Q: What does DFT-PBEsol give for Al2 Rh1 Ti1 in P4/mmm?
A: The cell volume is 58.11 Å³ and the number of atoms in the cell is 4.

Task: estimate the SG4 result for As5 In4 Sb1 in Imm2.
Answer: unit cell volume 584.1 Å³, number of atoms in the cell 20 and volume per atom 29.20 Å³

Q: What does SevenNet-l3i5+D3(BJ) (machine-learned potential) give for Rb2AuAlF6 in Fm-3m?
A: The volume of the conventional unit cell (40 atoms) is 646.2 Å³.

Q: What does PET-OMat-S (machine-learned potential) give for Ge3 Pb2 Si1 in Cm?
A: The cell volume V is 351.5 Å³, the number of atoms in the cell is 12 and the volume per atom is 29.29 Å³.

Task: estimate the SevenNet-0 (machine-learned potential) result for BaWO$_4$ (barium tungsten oxide) in I4$_1$/amd.
Answer: unit cell volume 482.9 Å³ and number of formula units Z 4

Q: What does SCAN+rVV10 give for S1 Se5 Sn1 Zr2 in Cm?
A: The unit-cell volume is 465.9 Å³ and the number of atoms in the cell is 18.

Q: What does DFT-r2SCAN give for YAgAuZn in F-43m?
A: The volume of the unit cell (16 atoms) is 311.0 Å³.

Task: estimate the HSE06+D3(BJ) result for NiTe (nickel monotelluride) in R$\bar{3}$m.
Answer: unit-cell volume (hexagonal axes, Z = 6) 229.6 Å³ and volume per atom 19.13 Å³